Calculated properties

LiNb3O8 (lithium triniobate) in Cm, No. 8; DFT (r2SCAN); largest longitudinal e 1.88 C/m²; largest longitudinal d 24.0 pC/N; largest shear d 29.0 pC/N; size of hydrostatic d 3.0 pC/N; largest longitudinal g 83.5 mV m/N; largest thickness coupling k2 9.0 %
B4CO4 in I-4, No. 82; DFT (r2SCAN); largest longitudinal e 0.82 C/m²; largest longitudinal d 1.4 pC/N; largest shear d 2.5 pC/N; size of hydrostatic d 0.0 pC/N; largest longitudinal g 21.2 mV m/N; largest thickness coupling k2 1.5 %
α-cadmium indium selenide; r2SCAN+rVV10 and r2SCAN; largest longitudinal e 0.31 C/m²; largest longitudinal d 6.2 pC/N; largest shear d 11.5 pC/N; size of hydrostatic d 0.0 pC/N; largest longitudinal g 65.7 mV m/N; largest thickness coupling k2 1.5 %
RhPS in Pca21; DFT (r2SCAN); largest longitudinal e 0.20 C/m²; largest longitudinal d 0.9 pC/N; largest shear d 1.7 pC/N; size of hydrostatic d 0.0 pC/N; largest longitudinal g 5.7 mV m/N; largest thickness coupling k2 0.1 %
AlGaMgO4 in P4122, No. 91; DFT (r2SCAN); largest longitudinal e 0.00 C/m²; largest longitudinal d 0.0 pC/N; largest shear d 0.1 pC/N; size of hydrostatic d 0.0 pC/N; largest longitudinal g 0.0 mV m/N; largest thickness coupling k2 0.0 %
Na4SnO3 in Cc; DFT (r2SCAN); largest longitudinal e 0.51 C/m²; largest longitudinal d 10.3 pC/N; largest shear d 11.3 pC/N; size of hydrostatic d 4.2 pC/N; largest longitudinal g 142 mV m/N; largest thickness coupling k2 5.6 %
Ag2BeS4Sn in I-4, No. 82; DFT (r2SCAN); largest longitudinal e 0.31 C/m²; largest longitudinal d 6.5 pC/N; largest shear d 15.1 pC/N; size of hydrostatic d 0.0 pC/N; largest longitudinal g 73.9 mV m/N; largest thickness coupling k2 1.1 %
ZnCN2 (zinc cyanamide) in I-42d, No. 122; DFT (r2SCAN); largest longitudinal e 0.24 C/m²; largest longitudinal d 4.7 pC/N; largest shear d 12.5 pC/N; size of hydrostatic d 0.0 pC/N; largest longitudinal g 77.6 mV m/N; largest thickness coupling k2 0.7 %
Ca2GaO5Rh in Cmc21, No. 36; DFT (r2SCAN); largest longitudinal e 1.71 C/m²; largest longitudinal d 20.0 pC/N; largest shear d 19.3 pC/N; size of hydrostatic d 13.9 pC/N; largest longitudinal g 134 mV m/N; largest thickness coupling k2 18.1 %